Pb₂CdSnCl₈ (P2/m) by r2SCAN+rVV10 => energy above the convex hull 68 meV per atom, E_coh per atom 3.12 eV/atom, mass per unit volume 4.39 g/cm3, formation energy per atom including spin-orbit coupling -1.270 eV/atom
C5H8BrIN2OS (P-1) by r2SCAN+rVV10 => energy above the convex hull 192 meV per atom, E_coh per atom 4.25 eV/atom, mass per unit volume 2.40 g/cm3, formation energy per atom including spin-orbit coupling -0.264 eV/atom
ordered RbCaSb₀.₅P₀.₅ (P4mm) by r2SCAN+rVV10 => energy above the convex hull 18 meV per atom, E_coh per atom 3.04 eV/atom, mass per unit volume 3.08 g/cm3, formation energy per atom including spin-orbit coupling -0.965 eV/atom
aluminium thiophosphate (AlPS₄) (I4̄) by r2SCAN => energy above the convex hull 15 meV per atom, E_coh per atom 3.82 eV/atom, mass per unit volume 2.26 g/cm3
KLiWBr₆ (P3̄1c) by r2SCAN+U+rVV10 => energy above the convex hull 39 meV per atom, mass per unit volume 4.18 g/cm3
ThNbN₃ (Cmcm) by r2SCAN => energy above the convex hull 48 meV per atom, E_coh per atom 6.90 eV/atom, mass per unit volume 8.13 g/cm3, formation energy per atom including spin-orbit coupling -1.551 eV/atom
Y₃ScSe₆ (R3̄) by r2SCAN+rVV10 => energy above the convex hull 42 meV per atom, E_coh per atom 5.44 eV/atom, mass per unit volume 4.72 g/cm3
NaPbF₃ (R3c) by r2SCAN => energy above the convex hull 19 meV per atom, E_coh per atom 4.00 eV/atom, mass per unit volume 6.04 g/cm3, formation energy per atom including spin-orbit coupling -2.624 eV/atom
RbLiZnSe2 (I-4m2) by r2SCAN => energy above the convex hull 0.0 meV per atom, E_coh per atom 3.03 eV/atom, mass per unit volume 4.30 g/cm3
Bi₅CoFe₄O₁₅ (P1) by r2SCAN+U => energy above the convex hull 22 meV per atom, mass per unit volume 8.36 g/cm3, formation energy per atom including spin-orbit coupling -1.376 eV/atom
RbNa₂MnBr₆ (P1) by r2SCAN+U+rVV10 => energy above the convex hull 99 meV per atom, mass per unit volume 3.59 g/cm3
Tl₃Sr₂PaTe₆ (C2/m) by r2SCAN+rVV10 => energy above the convex hull 0.0 meV per atom, E_coh per atom 3.85 eV/atom, mass per unit volume 6.72 g/cm3, formation energy per atom including spin-orbit coupling -1.087 eV/atom
ScAsS₃ (Pnma) by r2SCAN+rVV10 => energy above the convex hull 48 meV per atom, E_coh per atom 4.45 eV/atom, mass per unit volume 3.23 g/cm3
Pa2OF8 (C2/m) by r2SCAN => energy above the convex hull 24 meV per atom, E_coh per atom 6.05 eV/atom, mass per unit volume 6.19 g/cm3, formation energy per atom including spin-orbit coupling -4.013 eV/atom
BaCu2SiS4 (I222) by r2SCAN => energy above the convex hull 39 meV per atom, E_coh per atom 4.35 eV/atom, mass per unit volume 3.91 g/cm3
KZnPuCl₆ (P3̄1c) by r2SCAN+rVV10 => energy above the convex hull 67 meV per atom, E_coh per atom 3.63 eV/atom, mass per unit volume 3.61 g/cm3, formation energy per atom including spin-orbit coupling -2.047 eV/atom
Fr₂Ni₃Se₄ (Fmmm) by r2SCAN+rVV10 => energy above the convex hull 0.0 meV per atom, mass per unit volume 6.40 g/cm3, formation energy per atom including spin-orbit coupling -0.750 eV/atom
Fr₅ReO₆ (C2/m) by r2SCAN => energy above the convex hull 16 meV per atom, mass per unit volume 8.23 g/cm3, formation energy per atom including spin-orbit coupling -1.682 eV/atom
Na3LiBi2O6 (C2/m) by r2SCAN => energy above the convex hull 92 meV per atom, E_coh per atom 3.66 eV/atom, mass per unit volume 6.16 g/cm3, formation energy per atom including spin-orbit coupling -1.382 eV/atom
Ca4AgGa (C2/c) by r2SCAN => energy above the convex hull 51 meV per atom, E_coh per atom 2.61 eV/atom, mass per unit volume 2.94 g/cm3
HoScS₃ (Pnma) by r2SCAN (remark: 4f levels left out) => energy above the convex hull 9 meV per atom, mass per unit volume 4.82 g/cm3
C₉H₂₀ClO₃PV (P1̄) by r2SCAN+rVV10 => energy above the convex hull 85 meV per atom, E_coh per atom 4.33 eV/atom, mass per unit volume 1.58 g/cm3
AgFeF₅ (C2/c) by r2SCAN+U => energy above the convex hull 73 meV per atom, mass per unit volume 4.26 g/cm3
Ba2CeBr8 (C2/m) by r2SCAN+rVV10 => energy above the convex hull 108 meV per atom, E_coh per atom 3.96 eV/atom, mass per unit volume 4.03 g/cm3